Calculated properties

At the GFN1-xTB (tight binding) level, fcc Pd shows a unit-cell volume (4 atoms) of 63.32 Å³.

At the PBEsol level, Au4In3GaO8 [P-3m1] shows a unit-cell volume of 223.0 Å³ and a number of atoms in the cell of 16.